rhombohedral K2TlInBr6 (R3, no. 146) by r2SCAN+rVV10 => mean Bader charge (K) 0.86 e, mean Bader charge (Tl) 0.69 e, mean Bader charge (In) 1.53 e, mean Bader charge (Br) -0.66 e
monoclinic Ca3WO6 (C2/m, no. 12), [100] axis strained uniaxially by -1.5% by DFT (PBEsol) => mean electronic relative permittivity 4.435, long-wavelength refractive index (mean over directions) 2.106